First-principles data

When Ba2BiIrO6 in Fm-3m is calculated with DFT-HSE06, the calculated E_g (direct) is 1.26 eV.
When ordered Zr6Al0.5Ga0.5O in #148 is calculated with DFT-PBEsol, the average volume per atom is 19.1 Å³/atom.
We ran an optimally tuned hybrid (PBE-based) on Cd4Te3Se in Pmm2 and found that its tuned short-range Fock exchange fraction α is 33.6 % and its spread Ω of the Wannier function used in the optimal tuning is 3.58 Å².
We ran r2SCAN+rVV10 on Ta1 Te4 Ti1 in #12 and found that its formation enthalpy is -0.61 eV per atom.
When Ge1 In1 Te3 in #162 (at T = 300 K) is calculated with r2SCAN+rVV10, the grain-interior phonon thermal conductivity parallel to a at 100 nm grain size is 1.6 W m-1 K-1, the lattice thermal conductivity along the b axis within a single 100 nm grain is 1.6 W m-1 K-1 and the intragranular κ_lat along the c axis (grain size 100 nm) is 0.41 W m-1 K-1.
We ran DFT-r2SCAN on Mn1 Ni1 Si2 Zr1 in #119 and found that its Mn quadrupolar coupling magnitude is 19.5 MHz, its highest-frequency Mn NQR line is 5.35 MHz, its main component V_zz of the EFG tensor at Ni is 1.59 ×10²¹ V/m², its asymmetry parameter η of the Ni EFG tensor is 0.65, its Ni quadrupolar coupling magnitude is 6.22 MHz and its highest-frequency Ni NQR line is 3.32 MHz.
We ran DFT-r2SCAN on Co4 Zn9 in #217 and found that its Co 3d electron count per atom (filled states) is 8.0, its occupied Co 3d band center relative to the Fermi level is -2.39 eV, its Zn 3d electron count per atom (filled states) is 10 and its occupied Zn 3d band center relative to the Fermi level is -7.59 eV.
When Rh3 Zn2 Zr2 in #12 is calculated with DFT-r2SCAN, the mean imaginary part of the interband dielectric function from 800 to 2500 nm is 31.
We ran r2SCAN+U on Co1 O10 Pa4 in #87 and found that its calculated band gap of the insulating spin channel is 3.73 eV.
When Ge3 La4 in #220 is calculated with DFT-r2SCAN, the D(E_F) is 0.026 per eV per atom.
When Ti1 V5 in #12 is calculated with DFT-r2SCAN, the formation enthalpy is 0.00 eV per atom.
We ran DFT-r2SCAN on Ca2OSe in Cmcm and found that its average volume per atom is 21.0 Å³/atom.